Simulation summary

Q: What does DFT (r2SCAN) give for Cs2K2LiInSn3 (Cc)?
A: The unit-cell volume is 1461 Å³ and the number of atoms in the cell is 36.

Task: estimate the r2SCAN+U+rVV10 result for RuVCl$_6$ (P31m).
Answer: cell volume 186.0 Å³ and number of formula units Z 1

Q: What does DFT-PBEsol give for D019 Ni$_3$Al?
A: The cell volume is 87.32 Å³ and the number of atoms in the cell is 8.

Q: What does DFT-PBEsol give for Sc$_3$Ir$_2$Cu (P4/mmm)?
A: The volume of the conventional unit cell is 98.13 Å³, the number of atoms in the cell is 6 and the volume per atom is 16.36 Å³.

Task: estimate the PET-OMat-S (machine-learned potential) result for Fe$_2$CoRh (Fm$\bar{3}$m).
Answer: volume of the conventional unit cell (16 atoms) 202.3 Å³

Q: What does HSE06+D3(BJ) give for C$_4$N$_5$S$_3$ (P$\bar{1}$)?
A: The volume of the conventional unit cell (24 atoms) is 325.0 Å³.

Q: What does vdW-DF-C09 give for Cu$_2$AgIn (F$\bar{4}$3m)?
A: The unit-cell volume (16 atoms) is 242.9 Å³.

Task: estimate the DFT-PBE result for In$_3$AlB$_2$P$_6$ (Cm).
Answer: cell volume V (24 atoms) 480.2 Å³ and volume per atom 20.01 Å³

Q: What does r2SCAN+D3(BJ) give for 1T-Ta$_2$CS$_2$ (P$\bar{3}$m1)?
A: The volume of the conventional unit cell (Z = 1) is 79.28 Å³.

Task: estimate the PW91 result for InGa$_2$P$_3$ (P3m1).
Answer: unit cell volume (Z = 1) 137.2 Å³

Task: estimate the DFT (r2SCAN) result for BaRhInGe (P4/nmm).
Answer: cell volume (8 atoms) 219.1 Å³

Task: estimate the DFT-PBEsol result for double perovskite Sr2CuTeO6.
Answer: unit-cell volume 249.4 Å³ and number of atoms in the cell 20

Task: estimate the hybrid DFT (HSE06) result for HgZnSeS (R3m).
Answer: unit cell volume (hexagonal axes) 294.0 Å³, number of formula units Z 3 and volume per atom 24.50 Å³

Q: What does DFT (r2SCAN) give for BaGdO (P4/mmm)?
A: The volume of the conventional unit cell (12 atoms) is 420.2 Å³.

Q: What does r2SCAN+rVV10 give for In$_4$SbAs$_3$ (P$\bar{4}$3m)?
A: The unit cell volume is 237.8 Å³, the number of formula units Z is 1 and the volume per atom is 29.72 Å³.

Q: What does r2SCAN+D4 give for ordered NbBr$_{2.5}$Cl$_{1.5}$ (Cc)?
A: The conventional cell volume is 1102 Å³ and the number of atoms in the cell is 40.

Task: estimate the PET-OMat-S (machine-learned potential) result for MgMnO$_2$ (C2/m).
Answer: unit cell volume (8 atoms) 84.49 Å³

Q: What does DFT (r2SCAN) give for Pt$_2$CuSi (Fm$\bar{3}$m)?
A: The volume of the conventional unit cell (16 atoms) is 215.8 Å³ and the volume per atom is 13.49 Å³.

Task: estimate the r2SCAN+rVV10 result for C$_9$H$_4$ClNO$_4$ (P2$_1$/c).
Answer: volume of the conventional unit cell 847.4 Å³, number of atoms in the cell 76 and volume per atom 11.15 Å³

Task: estimate the MACE-MPA-0 (machine-learned potential) result for Ag5CuSn2 (Pmm2).
Answer: volume of the unit cell (Z = 1) 149.1 Å³

Q: What does DFT (r2SCAN) give for TlFe$_4$Te$_5$ (C2/m)?
A: The unit-cell volume is 1272 Å³, the number of formula units Z is 4 and the volume per atom is 31.80 Å³.

Q: What does r2SCAN+rVV10 give for Cs$_2$AcBiSe$_4$ (P2/m)?
A: The unit cell volume is 287.0 Å³ and the number of formula units Z is 1.

Q: What does r2SCAN+rVV10 give for TaNiTe$_5$ (Cmcm)?
A: The volume of the unit cell is 747.5 Å³, the number of atoms in the cell is 28 and the volume per atom is 26.70 Å³.

Q: What does DFT-PBE give for PtNiC (Fdd2)?
A: The volume of the unit cell is 548.2 Å³, the number of formula units Z is 16 and the volume per atom is 11.42 Å³.

Task: estimate the r2SCAN+rVV10 result for Cs$_3$K$_2$P$_4$ (C2/m).
Answer: unit cell volume 593.5 Å³ and number of formula units Z 2

Q: What does SevenNet-l3i5 (machine-learned potential) give for La$_2$CrFeO$_6$ (P4/mmm) (remark: not the ground state)?
A: The cell volume (10 atoms) is 122.2 Å³.

Task: estimate the PBE+U result for Rb$_2$KMnF$_6$ (I4/mmm).
Answer: volume of the conventional unit cell (Z = 2) 369.6 Å³ and volume per atom 18.48 Å³

Task: estimate the optB88-vdW result for ordered Hf$_{0.5}$Ti$_{0.5}$C (R$\bar{3}$m).
Answer: cell volume (hexagonal axes, 12 atoms) 136.7 Å³

Q: What does DFT (r2SCAN) give for Ti$_4$TaFe$_5$ (P4/mmm) (remark: doubtful)?
A: The cell volume V (Z = 1) is 131.4 Å³.

Q: What does DFT (r2SCAN) give for cubic Laves phase HfZn$_2$?
A: The unit cell volume (24 atoms) is 385.3 Å³.

Q: What does DFT (r2SCAN) give for MnFe$_3$CoB$_5$ (P2$_1$/m)?
A: The unit cell volume (Z = 2) is 160.8 Å³ and the volume per atom is 8.040 Å³.

Q: What does hybrid DFT (HSE06) give for Sc$_8$BiSbTe$_6$ (Fmm2)?
A: The volume of the conventional unit cell is 1649 Å³ and the number of formula units Z is 4.